Simulation summary

We ran vdW-DF2 on VS (Pnma) and found that its cell volume (Z = 4) is 121.9 Å³.
We ran r²SCAN on monoclinic HfTi2O6 (C2/m) and found that its cell volume (18 atoms) is 206.1 Å³.
When BaSrTi2O6 (Fm-3m) is calculated with PET-OMat-S (machine-learned potential), the cell volume (40 atoms) is 508.2 Å³ and the volume per atom is 12.70 Å³.
When CsCl-type ZrRu is calculated with r²SCAN, the cell volume (2 atoms) is 34.64 Å³.
We ran PET-MAD-S 1.6 (machine-learned potential) on Na3ScF2I4 (I4/mmm) and found that its cell volume is 869.2 Å³ and its number of formula units Z is 2.
We ran r²SCAN on orthorhombic Ca3Rh2Ga3 (Pnma) and found that its cell volume (Z = 4) is 695.4 Å³.
When rhombohedral V2Mn2Co11Ge5 (R-3m) is calculated with PBE, the cell volume (hexagonal axes) is 709.8 Å³ and the number of atoms in the cell is 60.
We ran r2SCAN+rVV10 on rhombohedral CuTaF6 (R-3) and found that its cell volume (hexagonal axes) is 316.3 Å³, its number of atoms in the cell is 24 and its volume per atom is 13.18 Å³.
We ran r2SCAN+rVV10 on rhombohedral ordered SnTe0.875Se0.125 (R3m) and found that its cell volume (hexagonal axes) is 1510 Å³, its number of atoms in the cell is 48 and its volume per atom is 31.46 Å³.
When tetragonal Nb8Ru (I4/mmm) is calculated with GFN1-xTB (tight binding), the cell volume is 330.1 Å³, the number of atoms in the cell is 18 and the volume per atom is 18.34 Å³.
We ran r²SCAN on monoclinic Ca2Mn2Si2C (C2/m) and found that its cell volume (Z = 2) is 240.1 Å³.
When tetragonal KCaSb (P4/nmm) is calculated with PBEsol+D3(BJ), the cell volume (Z = 2) is 213.7 Å³.
We ran vdW-DF3-opt2 on In2ZrN2 (R-3m) and found that its cell volume (hexagonal axes) is 265.4 Å³, its number of atoms in the cell is 15 and its volume per atom is 17.69 Å³.
We ran PET-MAD-S 1.6 (machine-learned potential) on rhombohedral Hf5Sc2N3 (R-3m) and found that its cell volume (hexagonal axes) is 494.7 Å³ and its number of formula units Z is 3.
When orthorhombic CaZnO2 (Pmmn) is calculated with HSE06, the cell volume is 94.12 Å³, the number of atoms in the cell is 8 and the volume per atom is 11.77 Å³.
We ran r²SCAN on tetragonal Sc2MgGa2 (P4/mbm) and found that its cell volume (Z = 2) is 198.9 Å³.